{"compound": "orthorhombic BaGeSe2", "space_group": "Pmc2_1, #26", "system": "T = 300 K", "method": "r²SCAN+rVV10", "lattice thermal conductivity (a) [W/(m K)]": 2.4, "lattice thermal conductivity (b) [W/(m K)]": 1.7, "lattice thermal conductivity (c) [W/(m K)]": 1.6}
{"compound": "tetradymite Bi2Te2S", "system": "T = 300 K", "method": "r²SCAN+rVV10", "lattice thermal conductivity (a) [W/(m K)]": 2.7, "lattice thermal conductivity (b) [W/(m K)]": 2.7, "lattice thermal conductivity (c) [W/(m K)]": 0.77}
{"compound": "rhombohedral MgMn2F6", "space_group": "R-3, #148", "system": "T = 300 K", "method": "r²SCAN+U", "lattice thermal conductivity (a) [W/(m K)]": 2.5, "lattice thermal conductivity (b) [W/(m K)]": 2.5, "lattice thermal conductivity (c) [W/(m K)]": 4.2}
{"compound": "orthorhombic B6O", "space_group": "Cmcm, #63", "system": "T = 600 K", "method": "r2SCAN meta-GGA", "lattice thermal conductivity (a) [W/(m K)]": 74, "lattice thermal conductivity (b) [W/(m K)]": 53, "lattice thermal conductivity (c) [W/(m K)]": 55}